Simulation summary

[PET-OMat-S (machine-learned potential)] In3GaAl2N6 (Cm, #8): conventional cell volume = 323.2 Å³, number of atoms in the cell = 24, volume per atom = 13.47 Å³
[r2SCAN meta-GGA] Rb2CrF8 (C2/m): conventional cell volume = 425.5 Å³, number of formula units Z = 2